Simulation summary

A (100)-oriented surface of orthorhombic Fe5Ga (space group Cmmm, orthorhombic) (thickness t = 3.9 Å) was studied in HSE06, where its electron work function equals 4.41 eV.

Within r2SCAN, the (111) surface of CoPt3 (space group Pm-3m) is found to have an electron work function of 5.30 eV.

The (201) surface of KSn4Te5 (space group C2/m) was studied in r2SCAN+rVV10, where its electron work function equals 4.32 eV.

Within r2SCAN, a (110)-oriented surface of tetragonal ThNiSi (space group I41md, tetragonal) (spin-restricted) is found to have an electron work function of 3.52 eV.

Within r2SCAN+rVV10, a (150)-oriented surface of orthorhombic Ti2ZnN (space group Cmcm, orthorhombic) is found to have an electron work function of 3.80 eV.

The (10-10) surface of Hf2S (space group P-3m1) (ending in half a plane of S over Hf) was studied in r2SCAN, where its electron work function equals 4.27 eV.

Within LDA+SOC, a (001)-oriented surface of cubic CrAl12 (space group Im-3, cubic) (thickness t = 7.5 Å) is found to have an electron work function of 4.20 eV.

A (11-20)-oriented surface of hexagonal Y6GaBi2 (space group P-62m, hexagonal) (top layer Y, then 2 Y) was studied in r2SCAN+rVV10, where its electron work function equals 3.20 eV.

Within PBEsol, a (101) thin film of BaSr2In3 (thickness ≈ 8 Å, indexed as {310} in the underlying cubic cell, Tl substituted for the outermost In) (remark: doubtful) is found to have an electron work function of 2.96 eV.

Within rev-vdW-DF2, an ultrathin sheet of InGaSSe2 (2L, θ = 180°, Se atop Ga) (remark: doubtful: the k-mesh, or the interpolation on it, may be too coarse) is found to have an electron work function of 4.41 eV.

Within r2SCAN, a (211)-oriented surface of A15 Nb3Pt (space group Pm-3n, cubic) is found to have an electron work function of 4.00 eV.

Within r2SCAN, the (011) surface of Y2Co2Cu (space group Immm) (ending in Co over Y) is found to have an electron work function of 3.14 eV.

Within HSE06, a (10-11)-oriented surface of trigonal Sc2Hf3N4 (space group P-3m1, trigonal) (thickness t = 10.8 Å) is found to have an electron work function of 3.41 eV.

Within r2SCAN, a (01-18)-oriented surface of rhombohedral Sc4Pd2AuZn (space group R-3m, rhombohedral) (top layer Pd, then Sc4AuZn) is found to have an electron work function of 3.65 eV.

In experiments on WN (phase not stated), the work function is 5 eV. Within r2SCAN, the (0001) surface of delta-WN (space group P-6m2) is found to have an electron work function of 5.97 eV.

Within vdW-DF-cx, the (100) surface of YCu4Zn2 (space group I4/mmm) (6.4 Å film) is found to have an electron work function of 3.98 eV.